{"formula": "Rb3Ce2YTe6", "sg": "C2/m", "case": "600 K", "xc": "r2SCAN+rVV10", "median free path (heat carriers) [nm]": 7.9, "median speed (heat carriers) [km/s]": 1.5, "median lifetime (heat carriers) [ps]": 5.2}
{"formula": "Ba2Zr3O8", "sg": "C2/m", "case": "600 K", "xc": "DFT-r2SCAN", "median free path (heat carriers) [nm]": 21, "median speed (heat carriers) [km/s]": 2.7, "median lifetime (heat carriers) [ps]": 6.8}
{"formula": "GaSnMoO6", "sg": "P42nm", "case": "600 K", "xc": "r2SCAN+U", "median free path (heat carriers) [nm]": 20, "median speed (heat carriers) [km/s]": 3.8, "median lifetime (heat carriers) [ps]": 4.2}
{"formula": "VO2 (vanadium(IV) oxide)", "sg": "Pbca", "case": "300 K", "xc": "r2SCAN+U", "remark": "These force constants put the top of the spectrum at 813 cm⁻¹, where frozen waves give 856, so the fit is doubtful", "median free path (heat carriers) [nm]": 37, "median speed (heat carriers) [km/s]": 4.2, "median lifetime (heat carriers) [ps]": 8.3}
{"formula": "Mg2Te3O8", "sg": "C2/c", "case": "at 300 K", "xc": "DFT-r2SCAN", "median free path (heat carriers) [nm]": 30, "median speed (heat carriers) [km/s]": 2.3, "median lifetime (heat carriers) [ps]": 12}
{"formula": "BaAl4O7", "sg": "C2/c", "case": "300 K", "xc": "DFT-r2SCAN", "median free path (heat carriers) [nm]": 47, "median speed (heat carriers) [km/s]": 3.0, "median lifetime (heat carriers) [ps]": 16}
{"formula": "ScSe2", "sg": "C2/m", "case": "600 K", "xc": "DFT-r2SCAN", "median free path (heat carriers) [nm]": 14, "median speed (heat carriers) [km/s]": 2.2, "median lifetime (heat carriers) [ps]": 6.3}
{"formula": "beta-iron disilicide", "case": "300 K", "xc": "DFT-r2SCAN", "median free path (heat carriers) [nm]": 54, "median speed (heat carriers) [km/s]": 4.8, "median lifetime (heat carriers) [ps]": 11}
{"formula": "La2SiO4Se", "sg": "Pbcm", "case": "at 600 K", "xc": "DFT-r2SCAN", "median free path (heat carriers) [nm]": 2.9, "median speed (heat carriers) [km/s]": 1.9, "median lifetime (heat carriers) [ps]": 1.9}
{"formula": "Ag2TeO4 (silver(I) tellurate)", "sg": "C2/m", "case": "600 K", "xc": "DFT-r2SCAN", "median free path (heat carriers) [nm]": 2.8, "median speed (heat carriers) [km/s]": 2.7, "median lifetime (heat carriers) [ps]": 0.92}
{"formula": "Zn4MnSe4S", "sg": "Imm2", "case": "at 300 K", "xc": "DFT-r2SCAN", "median free path (heat carriers) [nm]": 210, "median speed (heat carriers) [km/s]": 2.3, "median lifetime (heat carriers) [ps]": 83}
{"formula": "SbTeSe", "sg": "C2/m", "case": "300 K", "xc": "r2SCAN+rVV10", "median free path (heat carriers) [nm]": 18, "median speed (heat carriers) [km/s]": 1.6, "median lifetime (heat carriers) [ps]": 11}
{"formula": "BaSn2S3", "sg": "P21/m", "case": "300 K", "xc": "r2SCAN+rVV10", "median free path (heat carriers) [nm]": 28, "median speed (heat carriers) [km/s]": 1.9, "median lifetime (heat carriers) [ps]": 14}
{"formula": "FeIrBr6", "sg": "P-31c", "case": "at 600 K", "xc": "r2SCAN+U+rVV10", "median free path (heat carriers) [nm]": 13, "median speed (heat carriers) [km/s]": 1.6, "median lifetime (heat carriers) [ps]": 7.1}
{"formula": "Sr3MgIrO6", "sg": "R-3c", "case": "at 600 K", "xc": "DFT-r2SCAN", "median free path (heat carriers) [nm]": 7.2, "median speed (heat carriers) [km/s]": 2.9, "median lifetime (heat carriers) [ps]": 2.2}
{"formula": "Ag2Cr2SnS6", "sg": "C2/m", "case": "600 K", "xc": "DFT-r2SCAN", "median free path (heat carriers) [nm]": 12, "median speed (heat carriers) [km/s]": 2.7, "median lifetime (heat carriers) [ps]": 4.6}
{"formula": "Cu2InBSe4", "sg": "I-4", "case": "at 600 K", "xc": "DFT-r2SCAN", "median free path (heat carriers) [nm]": 33, "median speed (heat carriers) [km/s]": 2.2, "median lifetime (heat carriers) [ps]": 14}
{"formula": "Al3CrS6", "sg": "R3", "case": "300 K", "xc": "DFT-r2SCAN", "median free path (heat carriers) [nm]": 33, "median speed (heat carriers) [km/s]": 3.9, "median lifetime (heat carriers) [ps]": 7.5}
{"formula": "Cu2MnSnTe4", "sg": "I-42m", "case": "at 300 K", "xc": "r2SCAN+rVV10", "median free path (heat carriers) [nm]": 94, "median speed (heat carriers) [km/s]": 1.7, "median lifetime (heat carriers) [ps]": 54}
{"formula": "AgCuSc2O4", "sg": "P-6m2", "case": "at 300 K", "xc": "DFT-r2SCAN", "median free path (heat carriers) [nm]": 62, "median speed (heat carriers) [km/s]": 3.8, "median lifetime (heat carriers) [ps]": 19}
{"formula": "GaAl3N4", "sg": "Pmn21", "case": "at 300 K", "xc": "DFT-r2SCAN", "median free path (heat carriers) [nm]": 550, "median speed (heat carriers) [km/s]": 5.2, "median lifetime (heat carriers) [ps]": 93}
{"formula": "RhTe6Br3", "sg": "R-3c", "case": "at 300 K", "xc": "r2SCAN+rVV10", "median free path (heat carriers) [nm]": 14, "median speed (heat carriers) [km/s]": 1.4, "median lifetime (heat carriers) [ps]": 9.5}
{"formula": "CdBeSe2", "sg": "Pmc21", "case": "at 300 K", "xc": "DFT-r2SCAN", "median free path (heat carriers) [nm]": 140, "median speed (heat carriers) [km/s]": 2.0, "median lifetime (heat carriers) [ps]": 66}
{"formula": "Y3ScO6", "sg": "Cmc21", "case": "600 K", "xc": "DFT-r2SCAN", "median free path (heat carriers) [nm]": 17, "median speed (heat carriers) [km/s]": 3.4, "median lifetime (heat carriers) [ps]": 3.4}